DFT results

Within Boltzmann equation in the hybrid HSE06, SnMnZnN3 [C222] (temperature: 300) is found to have a phonon ⟨Γ/ω⟩ at 300 K (HSE06, BTE) of 0.86 % and a fractional contribution of the wave-like channel to κ_ph at T = 300 K (BTE, HSE06 force constants) of 0.94 %.